Calculations on PtNi5Ga2 intermetallic (space group I4/mmm) with r²SCAN+rVV10 yield a density of states within about 0.4 eV of the Fermi level of 0.625 states/eV per atom, a spin polarisation near the Fermi level of -52.61 % and a largest spin moment on one atom of 0.474 μB.

With HSE06+D3(BJ), we obtain for a neutral vacant Se site (Va_Se) in TiSnSe2Te2 (space group P2/m) (supercell size: 24 atoms) a density of states within about 0.4 eV of the Fermi level of 0.241 states/eV per atom.

With r2SCAN meta-GGA, we obtain for LaY3Ni14 (space group R3m) a density of states within about 0.4 eV of the Fermi level of 0.835 states/eV per atom, a spin polarisation near the Fermi level of -35.04 %, a largest spin moment on one atom of 0.480 μB and an energy of mixing from Y2Ni7 and La2Ni7 in the R-3m structure of 8.474 meV/atom.

Calculations on SnGe12C3 (space group Pm) with vdW-DF-cx yield a density of states within about 0.4 eV of the Fermi level of 0.148 states/eV per atom.

With HSE06 hybrid DFT, we obtain for Fe3Ni5 intermetallic (space group P2/m) a density of states within about 0.4 eV of the Fermi level of 0.270 states/eV per atom, a spin polarisation near the Fermi level of -18.81 % and a largest spin moment on one atom of 3.415 μB.

Calculations on neutral Pd on the Zn site (Pd_Zn) in VPd2Zn intermetallic (space group P4/mmm) (supercell size: 32 atoms) with r²SCAN+SOC yield a density of states within about 0.4 eV of the Fermi level of 0.668 states/eV per atom.

Calculations on TaNb3W5 intermetallic (space group Imm2) with r2SCAN meta-GGA yield a density of states within about 0.4 eV of the Fermi level of 0.631 states/eV per atom and an energy of mixing from Nb4W5 and Ta4W5 in the I4/mmm structure of 0.239 meV/atom.

Calculations on a neutral vacant La site (Va_La) (next to 1 Ge, 2 P and 3 Te) in La4GePTe2 (space group P2/m) (supercell size: 32 atoms) with TM yield a density of states within about 0.4 eV of the Fermi level of 0.249 states/eV per atom.

Calculations on MgIr2N6 (space group Cmmm) (on the lattice of MgIr2O6) with r2SCAN meta-GGA yield a density of states within about 0.4 eV of the Fermi level of 0.532 states/eV per atom.

Calculations on zirconium vanadium selenide (Zr3VSe8) (space group R-3m) with rVV10+SOC yield a density of states within about 0.4 eV of the Fermi level of 0.403 states/eV per atom, a largest spin moment on one atom of 1.275 μB and a largest orbital moment on one atom, in size of 0.053 μB.

With DFT (PBEsol), we obtain for Pd3NiAu2 (space group P4/mmm) (spins alternating (100) planes) a density of states within about 0.4 eV of the Fermi level of 1.167 states/eV per atom, a largest spin moment on one atom of 0.667 μB and an energy relative to the ferromagnetic start of 70.97 meV per Ni atom.

Calculations on α-Ti3C2Si (biaxially strained by +1% in the (10-10) plane) with HSE06 hybrid DFT yield a density of states within about 0.4 eV of the Fermi level of 0.254 states/eV per atom, an energy relative to the unstrained cell of 3.298 meV/atom and a mean in-plane stress, positive in tension of 4.421 GPa.

With r²SCAN+D3(BJ)-ATM, we obtain for a neutral vacant O site (Va_O) in iridium indium oxide (IrIn8O8) (space group I4/mmm) (supercell size: 34 atoms) a density of states within about 0.4 eV of the Fermi level of 0.128 states/eV per atom, a net spin moment of the cell of 0.000 μB and a largest spin moment on one atom of 0.000 μB.

Calculations on a neutral vacant O site (Va_O) in Cd2OS (space group Cmc21) (supercell size: 32 atoms) with DFT (PBEsol) yield a density of states within about 0.4 eV of the Fermi level of 0.011 states/eV per atom.

Calculations on a neutral vacant Ga site (Va_Ga) (site 5 of 5) in InGa5N5Sb (space group P3m1) (supercell size: 36 atoms) with r²SCAN+SOC yield a density of states within about 0.4 eV of the Fermi level of 0.150 states/eV per atom.

With mBEEF, we obtain for hafnium carbide (HfC2) (space group Cmmm) a density of states within about 0.4 eV of the Fermi level of 0.164 states/eV per atom.

With r2SCAN meta-GGA, we obtain for an Au substitutional on Cu (Au_Cu) (site 2 of 2) in YbCu2 intermetallic (space group P63/mmc) (4.17% Au substitution) (remark: doubtful: the average over energy may be far from the value at the Fermi level itself, and can even change the other way) a density of states within about 0.4 eV of the Fermi level of 2.789 states/eV per atom.

Calculations on a Nb substitutional on vanadium (Nb_V) in L12 VCo3 (1 out of 8) with HSE06 hybrid DFT yield a density of states within about 0.4 eV of the Fermi level of 0.353 states/eV per atom.

With DFT (PBEsol), we obtain for TaNbRu3 intermetallic (space group Cmcm) a density of states within about 0.4 eV of the Fermi level of 0.724 states/eV per atom and an energy of mixing from Ta2Ru3 and Nb2Ru3 in the I4/mmm structure of 0.038 meV/atom.

Calculations on TaTi2Sn2Se10 (space group P3m1) with TM yield a density of states within about 0.4 eV of the Fermi level of 0.314 states/eV per atom.

Calculations on Au7AgCoSn3 intermetallic (space group Imm2) with HSE06 hybrid DFT (remark: doubtful) yield a density of states within about 0.4 eV of the Fermi level of 0.274 states/eV per atom and a spin polarisation near the Fermi level of -9.21 %.

With DFT (PBEsol), we obtain for Cu2MnSbS4 (space group Fmm2) (UUD spin structure) a density of states within about 0.4 eV of the Fermi level of 0.415 states/eV per atom, a spin polarisation near the Fermi level of 15.04 % and a largest spin moment on one atom of 3.633 μB.

Calculations on neutral W on the Si site (W_Si) (site 1 of 2) in WTi2Si2C5 (space group R3m) (supercell size: 40 atoms) with HSE06 hybrid DFT (remark: doubtful: the average over energy may be far from the value at the Fermi level itself, and can even change the other way) yield a density of states within about 0.4 eV of the Fermi level of 0.244 states/eV per atom.

Calculations on a Hf substitutional on Ta (Hf_Ta) (site 2 of 4) in Ta2NbCN2 (space group Cm) (1 out of 12) with r²SCAN+SOC yield a density of states within about 0.4 eV of the Fermi level of 0.413 states/eV per atom.